{"formula": "tetragonal Co-Ag-Al compound CoAg6Al", "sg": "P4/mmm, No. 123", "xc": "EAM (force field)", "conventional cell volume [Å³]": 129.8, "number of atoms in the cell": 8, "volume per atom [Å³]": 16.23}
{"formula": "cubic manganese phosphide MnP", "sg": "Fm-3m, No. 225", "xc": "r²SCAN", "cell volume V [Å³]": 124.9, "number of formula units Z": 4}